Simulation summary

rhombohedral Pt2AuSn4 [R-3m]; DFT-r2SCAN; volume 22.1 Å³/atom
MgSiAsP [Cc], Fe on Mg's site, in the growth that favours it most; r2SCAN with HSE06 band edges; formation energy with Fermi level at valence band top (charge +2) 1.22 eV; formation energy with Fermi level at valence band top (charge +1) 0.71 eV; formation energy with Fermi level at valence band top (charge 0) 1.12 eV; formation energy with Fermi level at valence band top (charge -1) 2.77 eV
monoclinic Sn2Bi2Te5 [Cm]; DFT-PBEsol; volume 33.6 Å³/atom
tetragonal La2Pt4CuSn3 [P-4m2]; DFT-r2SCAN; states at Fermi level with spin-orbit coupling 0.49 per eV per atom
pyrope garnet Mg3Al2Si3O12; SCAN; formation energy -3.15 eV/atom [expt.: formation enthalpy = -6286.5 kJ/mol (pyrope, 298 K, assessed for consistency with phase equilibria)]
pyrochlore Y2Ti2O7, titanium 2p3/2 core state; DFT-HSE06; binding energy from the valence band top 455.38 eV
CoNiIr [Cmcm]; DFT-r2SCAN; states at Fermi level with spin-orbit coupling 1.02 per eV per atom; cohesive energy with spin-orbit coupling 5.15 eV/atom
monoclinic As2Te3 (001) on top of orthorhombic SrNb6O16 (010); r2SCAN+rVV10; work of separation 0.49 J/m²; shortest distance across 1.78 Å; interface dipole -0.84 eV
monoclinic Y2TiVO6 [P21/c], at 600 kelvin; r2SCAN+U; lattice thermal conductivity within one 100 nm grain (a) 2.4 W/(m K); lattice thermal conductivity within one 100 nm grain (b) 2.5 W/(m K); lattice thermal conductivity within one 100 nm grain (c) 2.2 W/(m K)
monoclinic Ca2MnGeO6 [P21/c]; r2SCAN+U; volume 10.4 Å³/atom
TaSn2 on InGaP2(001); r2SCAN with HSE06 band edges (remark: this method failed its lab check); electron barrier 0.95 eV; hole barrier 0.79 eV
tetragonal BaBe2N2 [I4/mcm], at 300 kelvin; DFT-r2SCAN; lattice thermal conductivity 13 W/(m K); isotopically pure lattice thermal conductivity 13 W/(m K); lattice thermal conductivity in 100 nm grains 10 W/(m K); lattice thermal diffusivity 6.7 mm²/s; isochoric heat capacity 1.97 MJ/(m³ K); heat capacity weighted anharmonic linewidth percent of frequency 1.6
tetragonal CaZr2Ir2 [I4/mmm], (001) plane strained biaxially by +3%; mBEEF; volume 22.6 Å³/atom
monoclinic perovskite LaVO3; r2SCAN+U; highest mode slope 5.8 cm-1/GPa; highest mode Gruneisen parameter 1.51; least Gruneisen parameter of modes from 50 cm-1 -1.9; bulk modulus 177 GPa
FeIr6Cu [P4/mmm]; PET-OMat-S (machine-learned potential); bulk modulus 289 GPa
orthorhombic Ca4N2S [Cmcm]; DFT-r2SCAN; volume 18.9 Å³/atom